Computed values

Q: What does r2SCAN+U give for zinc iron aluminum oxide (Zn₃Fe₂Al₄O₁₂) [C2/m, no. 12]?
A: The electron effective mass me* along the b direction is 7.8 mₑ.

Q: What does r2SCAN+rVV10 give for potassium lead chloride (KPbCl₃) [Cmcm, no. 63]?
A: The me* along a is 0.39 mₑ, the electron effective mass me* along the c direction is 0.74 mₑ and the electron effective mass me* along the b direction is 2.4 mₑ.

Task: estimate the DFT (r2SCAN) result for ScPO₄·2H₂O [P2₁/c, no. 14].
Answer: me* (2° from [100]) 4.5 mₑ, electron effective mass me* along the b direction 16 mₑ and electron effective mass at 2° from c* 19 mₑ

Task: estimate the DFT (r2SCAN) result for Ba2Ge5Si3O18 [P-6].
Answer: electron mass m* in the basal (ab) plane 0.50 mₑ and electron effective mass me* along the c direction 0.52 mₑ